## CdIrCa<sub>2</sub>C [P4/mmm]
HSEsol results
volume of the conventional unit cell (Z = 1): 100.3 Å³

## Sn<sub>3</sub>Co<sub>7</sub>Ag<sub>2</sub> [P3m1]
GGA-PBEsol results
volume of the conventional unit cell: 166.2 Å³
number of formula units Z: 1

## ZrCuCaO<sub>4</sub> [I4mm]
SevenNet-l3i5 (machine-learned potential) results
volume of the conventional unit cell: 167.7 Å³
number of formula units Z: 2
volume per atom: 11.98 Å³

## Ir<sub>3</sub>Nd<sub>2</sub>Ca<sub>3</sub>O<sub>12</sub> [P-62m]
GGA-PBE results
volume of the conventional unit cell: 257.0 Å³
number of atoms in the cell: 20
volume per atom: 12.85 Å³

## BiCdP [C2]
PET-MAD-S 1.6 (machine-learned potential) results
volume of the conventional unit cell: 339.3 Å³
number of atoms in the cell: 12

## Ta<sub>2</sub>Si<sub>6</sub>C<sub>7</sub>Ge [R3m]
r²SCAN results
volume of the conventional unit cell (hexagonal axes): 590.0 Å³
number of formula units Z: 3
volume per atom: 12.29 Å³

## cubic perovskite potassium magnesium trifluoride [Pm-3m]
r²SCAN results
volume of the conventional unit cell: 63.16 Å³
number of formula units Z: 1
volume per atom: 12.63 Å³

## MoRe7Al4 [P2/m]
r²SCAN results
volume of the conventional unit cell: 344.2 Å³
number of atoms in the cell: 24